Computed values

1. HfTi2V (P4/mmm): DFT-r2SCAN DOS(EF) 1.10 per eV per atom
2. SrCuBiSb (P4/nmm): r²SCAN+rVV10 DOS(EF) 0.44 per eV per atom
3. EuAuAs (P6₃/mmc): DFT-r2SCAN DOS(EF) 0.14 per eV per atom
4. FrNi(CO₃)₂ (R-3): r²SCAN+U DOS(EF) 0.20 per eV per atom